La5AsS5 (space group C2/m)
functional: r2SCAN+rVV10
energy above hull (E_hull): 70 meV/atom
cohesive energy: 5.92 eV/atom
DOS(E_F): 0.33 per eV per atom
γ_bare: 8.6 mJ/(mol K²)
theoretical density: 4.95 g cm⁻³

hafnium niobium nitride (HfNb₃N₄) (space group Pmm2, No. 25)
functional: PBEsol+DMFT
Sommerfeld coefficient γ: 7.968 mJ/(mol K²)

barium praseodymium copper oxide (BaPr₂CuO₅) (space group P4/mbm, No. 127)
functional: DFT (r2SCAN)
Cv (T = 50 K): 42.3 J/(mol K)
Cv (T = 100 K): 100.8 J/(mol K)
Cv (T = 200 K): 164.7 J/(mol K)
Cv (T = 298 K): 190.8 J/(mol K)
Cv (T = 600 K): 215.1 J/(mol K)
Cv (T = 1000 K): 220.5 J/(mol K)

ordered La₃PTe₀.₅S₁.₅ (space group C2/m, No. 12)
functional: r2SCAN+rVV10
energy above hull (E_hull): 35 meV/atom
cohesive energy: 5.85 eV/atom
DOS(E_F): 0.40 per eV per atom
γ_bare: 5.70 mJ/(mol K²)
theoretical density: 5.65 g cm⁻³
formation energy per atom including spin-orbit coupling: -2.162 eV/atom

La3CoGa5 (space group P-62m)
functional: DFT (r2SCAN)
energy above hull (E_hull): 144 meV/atom
cohesive energy: 3.97 eV/atom
DOS(E_F): 0.68 per eV per atom
γ_bare: 14.40 mJ/(mol K²)
theoretical density: 6.91 g cm⁻³

NiRh₂Pd intermetallic (space group P4/mmm, No. 123)
functional: DFT (r2SCAN)
energy above hull (E_hull): 75 meV/atom
cohesive energy: 4.84 eV/atom
DOS(E_F): 1.15 per eV per atom
γ_bare: 10.84 mJ/(mol K²)
theoretical density: 11.42 g cm⁻³

AlSi₂Te₆ (space group C2/c, No. 15)
functional: r2SCAN+rVV10
energy above hull (E_hull): 110 meV/atom
cohesive energy: 3.25 eV/atom
DOS(E_F): 0.29 per eV per atom
γ_bare: 6.12 mJ/(mol K²)
theoretical density: 4.77 g cm⁻³
formation energy per atom including spin-orbit coupling: -0.096 eV/atom

FeRhIr₄ intermetallic (space group Amm2, No. 38)
functional: PBEsol+DMFT
Sommerfeld coefficient γ: 34.146 mJ/(mol K²)